r2SCAN predicts that NaLiSi2O5·2H2O in C2/c has an occupation n_1s per H atom of 0.4, an occupied H 1s band center relative to the valence band maximum of -6.31 eV, an occupation n_3p per Si atom of 0.9, an occupied Si 3p band center relative to the valence band maximum of -4.29 eV, an occupation n_2p per O atom of 5.2 and an occupied O 2p band center relative to the valence band maximum of -2.52 eV.

r2SCAN gives a (0001)-oriented surface of hexagonal Ni3Ge (nickel germanide) in P6_3/mmc, No. 194 (spin polarisation off) a γ_surf of 1.7 J/m2.

LAK gives SrGa3Si in I4mm (on the lattice of SrAl3Si) (remark: doubtful) an average DOS within approximately ±0.2 eV of the Fermi level of 0.244 states/eV per atom.

r2SCAN gives rhombohedral Sc2Mg2Rh3 intermetallic in R-3m, No. 166 a modulus of rigidity of 38.8 GPa, a tensile modulus of 103 GPa, a Poisson ratio of 0.33, a density of 5.96 g/cc, a bulk modulus (K) of 99.8 GPa and a universal anisotropy of 0.59.

r2SCAN+rVV10 gives a neutral tellurium-site vacancy (VTe) in orthorhombic InRh3Te2S3 in P2_12_12_1, No. 19 (Te-rich regime) a defect formation enthalpy ΔH_f of 3.0 eV.

r2SCAN predicts that triclinic In8Ge6O21(BO3)(PO4) in P1, No. 1 has a heat of formation of -1.9 eV/atom.

r2SCAN predicts that a (1 0 0)-oriented surface of tetragonal CaMg5La2 intermetallic in I4/mmm, No. 139 (9.9 Å thick film) (remark: doubtful: the cells may differ in a second way, such as a distortion that only some of them made, so their differences needn't come from the stated change) has a work function Φ of 3.1 eV.

r2SCAN predicts that cubic CaCu3Ga2Ta2O12 in Pn-3, No. 201 has a modulus of rigidity of 111 GPa, a tensile modulus of 286 GPa, a Poisson ratio of 0.28, a density of 7.40 g/cc, a bulk modulus (K) of 221 GPa and a universal anisotropy of 0.02.

r2SCAN+rVV10 gives Fm-3m Pt(111) on Fd-3m ScNi2(111) a work of separation of 5.41 J/m2, a minimum interfacial distance of 2.58 Å and a V_CPD of 2.06 eV.

r2SCAN gives orthorhombic TiIr6Zn5 intermetallic in Cmmm, No. 65 a calculated fundamental gap including spin–orbit effects of 0.00 eV.

B3LYP predicts that orthorhombic Ca10Ge16B6O51 in Pba2, No. 32 (single point on the r2SCAN geometry) has a calculated lowest direct bandgap of 5.27 eV.

r2SCAN+rVV10 gives AlOCl in Pmmn a m_e* of 0.40 m0.

r2SCAN gives tetragonal Y5Ru4In intermetallic in P4/mmm, No. 123 a reflection dip wavelength λ_dip of 480 nm and a reflectivity at the dip wavelength of 37 %.

r2SCAN+U predicts that the (110) surface of MnCrSnO6 in P42nm (ending in 2 O over O) has an offset of occupied surface levels above the VB edge of 0.13 eV and a mean of the two principal surface stresses (tension positive) of 0.9 N/m.

Experimentally, InN (P63mc) has a formation enthalpy of -4.8 kcal/mol (298 K). B3LYP gives indium(III) nitride a heat of formation of 0.1 eV/atom.

r2SCAN gives tetragonal Ba2CuGa3Al4 intermetallic in P-4m2, No. 115 a density of 4.92 g/cc.

r2SCAN+U predicts that orthorhombic Cd2NpMoO8 (cadmium neptunium molybdenum oxide) in Cmmm, No. 65 has a net magnetic moment μ of 0.0 μB per atom.

r2SCAN predicts that diamond cubic Si in Fd-3m (at 300 K) has a cubic force at classical thermal amplitudes (% of harmonic) of 14, a percentage share of four-phonon interactions in the scattering of heat-conducting phonons of 7 and a percentage contribution of tunneling to thermal conductivity of 1.

r2SCAN+rVV10 predicts that monoclinic C16H16 in P2_1/c, No. 14 has a distance to the convex hull of 90 meV atom⁻¹, a cohesive energy of the solid of 5.09 eV/atom and a density of 1.32 g/cc.

HSE06 gives cubic Ta6GaSb (tantalum gallium antimonide) in Pm-3, No. 200 a calculated VBM–CBM gap of 0.0 eV.

r2SCAN gives monoclinic MgTi4S8 (magnesium titanium sulfide) in C2/m, No. 12 a volume-normalised absorption cross-section of a small spherical particle in water over 400–700 nm of 15 μm²/μm³ and a volume-normalised absorption cross-section of a small spherical particle in water over 700–1350 nm of 5.1 μm²/μm³.

r2SCAN gives monoclinic Ni8GaGe2 (nickel gallium germanide) in C2/m, No. 12 a principal component of the electric field gradient at the gallium site of -3.53 ×10²¹ V/m², a quadrupole asymmetry parameter for gallium of 0.03, a Ga quadrupolar coupling constant C_Q (absolute value) of 14.6 MHz, a highest Ga NQR frequency of 7.29 MHz, a principal component of the electric field gradient at the germanium site of 6.51 ×10²¹ V/m² and a quadrupole asymmetry parameter for germanium of 0.78.

r2SCAN predicts that orthorhombic La2RhPt9 intermetallic in Cmmm, No. 65 has a principal component of the electric field gradient at the lanthanum site of 14.1 ×10²¹ V/m², a quadrupole asymmetry parameter for lanthanum of 0.07, a La quadrupolar coupling constant C_Q (absolute value) of 70.3 MHz and a highest La NQR frequency of 15.1 MHz.

r2SCAN gives orthorhombic BaSr3In2 intermetallic in Pmc2_1, No. 26 a net magnetic moment μ of 0.0 μB per atom.